Simulation summary

| formula | symmetry | theory | remark | result |
|---|---|---|---|---|
| NaCo5S8 | C2/m | r²SCAN+SOC | - | r2SCAN gap with the coupling 0.52 eV |
| MgAlInHfO6 | R3 | r2SCAN | doubtful: two programs disagree under PBEsol | hole mass (harmonic mean over directions) 3.046 m_e |
| TiRh5 | Cmmm | r2SCAN | - | volume 13.9 Å³ per atom |
| AgF | P6_3/mmc | HSE06+SOC | - | undoped Seebeck coefficient (a, 900 K) -713 μV/K; undoped Seebeck coefficient (c, 900 K) -390 μV/K |
| PtGeSeS2 | C2/m | r²SCAN+rVV10 | - | elastic constant (C46) 0.2 GPa |
| Sr6As3I2Cl | C2/m | r2SCAN | - | volume 34.8 Å³ per atom |
| SrNi5Zn7 | Imm2 | r2SCAN | - | states at the Fermi level per eV per atom of its element (Sr 4d) 0.39; states at the Fermi level per eV per atom of its element (Ni 3d) 0.48; states at the Fermi level per eV per atom of its element (Zn 3d) 0.008 |
| Cu2UO2(PO4)2 | C2/m | HSE06 | - | sizes of the largest moments within atomic spheres (Cu) 0.79 μB |